With PBE+U, we obtain for Co5GdAs2P [No. 63] a volume of the conventional unit cell (36 atoms) of 499.3 Å³ and a volume per atom of 13.87 Å³. Calculations on NiCoRuFe [No. 69] with PET-OMat-S (machine-learned potential) yield a volume of the conventional unit cell of 373.8 Å³ and a number of formula units Z of 8. Calculations on Zr6ZnP2 [P-62m] with GGA-PBEsol yield a volume of the conventional unit cell (9 atoms) of 167.5 Å³. With r²SCAN, we obtain for V5Ge3 [P63/mcm] a volume of the conventional unit cell (16 atoms) of 229.3 Å³. Calculations on OsNbTa [No. 65] with r²SCAN yield a volume of the conventional unit cell of 593.6 Å³ and a number of formula units Z of 12. With r²SCAN, we obtain for SnPdCa8O12 [No. 148] a volume of the conventional unit cell (hexagonal axes) of 859.3 Å³ and a number of formula units Z of 3. With r²SCAN, we obtain for In3La5Ba [No. 189] a volume of the conventional unit cell (Z = 2) of 616.5 Å³. Calculations on Ti12Hg7Sr5O36 [No. 2] with r²SCAN yield a volume of the conventional unit cell (Z = 1) of 696.6 Å³. Calculations on SnCdI4 [No. 166] with optB86b-vdW yield a volume of the conventional unit cell (hexagonal axes, 36 atoms) of 1369 Å³. Calculations on NbTl3O4 [No. 217] with r²SCAN yield a volume of the conventional unit cell (Z = 2) of 322.4 Å³ and a volume per atom of 20.15 Å³. With PBE+D3(BJ), we obtain for In2SeS [No. 160] a volume of the conventional unit cell (hexagonal axes, 12 atoms) of 330.0 Å³. With PET-MAD-S 1.6 (machine-learned potential), we obtain for Ga3Rh6ZrHf2 [No. 71] a volume of the conventional unit cell (Z = 2) of 371.5 Å³. Calculations on RhScAl2S6 [R-3] with GGA-PBEsol yield a volume of the conventional unit cell (hexagonal axes, Z = 3) of 543.9 Å³. Calculations on Cu3CdS4 [No. 156] with SevenNet-0 (machine-learned potential) yield a volume of the conventional unit cell of 310.5 Å³ and a number of formula units Z of 2. With GGA-PBEsol, we obtain for Y7LaSr8Te4S12 [No. 160] a volume of the conventional unit cell (hexagonal axes) of 2414 Å³ and a number of atoms in the cell of 96. Calculations on MnGeO2 [No. 4] with r2SCAN+U+rVV10 yield a volume of the conventional unit cell (8 atoms) of 103.8 Å³. With r²SCAN, we obtain for Sr2Au3AlSn4 [P-4m2] a volume of the conventional unit cell (Z = 1) of 248.7 Å³. With rSCAN, we obtain for HgGaSbSe [R3m] a volume of the conventional unit cell (hexagonal axes) of 350.8 Å³ and a number of formula units Z of 3. With MACE-MPA-0 (machine-learned potential), we obtain for Ba2SiSe4 [No. 11] a volume of the conventional unit cell (14 atoms) of 444.7 Å³. With GGA-PBEsol, we obtain for Pb2GeSi [No. 21] a volume of the conventional unit cell of 193.3 Å³ and a number of atoms in the cell of 8. With DFT-LDA, we obtain for Ge2S3 [No. 166] a volume of the conventional unit cell (hexagonal axes, Z = 3) of 273.1 Å³. Calculations on ThMn4Sb12 [Im-3] with r²SCAN yield a volume of the conventional unit cell (Z = 2) of 869.4 Å³. Calculations on InKCs2Br4 [No. 139] with HSE yield a volume of the conventional unit cell of 704.6 Å³ and a number of formula units Z of 2. With r2SCAN+U, we obtain for quadruple perovskite Fe4Cu3LuO12 a volume of the conventional unit cell (40 atoms) of 397.2 Å³. Calculations on Mn2InB2 [Cmmm] with DFT-LDA yield a volume of the conventional unit cell of 99.25 Å³, a number of atoms in the cell of 10 and a volume per atom of 9.925 Å³. Calculations on AgPt2Hf [No. 139] with PET-OMat-S (machine-learned potential) yield a volume of the conventional unit cell (Z = 2) of 134.5 Å³ and a volume per atom of 16.81 Å³. With PET-OMAD-S (machine-learned potential), we obtain for BAl3AsSb3 [No. 160] a volume of the conventional unit cell (hexagonal axes, 24 atoms) of 590.6 Å³ and a volume per atom of 24.61 Å³. With rVV10, we obtain for CoS [No. 129] a volume of the conventional unit cell of 65.10 Å³ and a number of formula units Z of 2. With GGA-PBEsol, we obtain for TaMnNi3Rh3 [Amm2] a volume of the conventional unit cell of 202.7 Å³, a number of atoms in the cell of 16 and a volume per atom of 12.67 Å³. With PET-OMAD-S (machine-learned potential), we obtain for In7N3P3As [No. 44] a volume of the conventional unit cell (Z = 2) of 588.1 Å³. With r²SCAN, we obtain for Zr2CB [P4mm] a volume of the conventional unit cell (Z = 3) of 166.4 Å³ and a volume per atom of 13.87 Å³. With MACE-MPA-0 (machine-learned potential), we obtain for zinc-blende GaAs [F-43m] a volume of the conventional unit cell of 189.0 Å³, a number of atoms in the cell of 8 and a volume per atom of 23.63 Å³.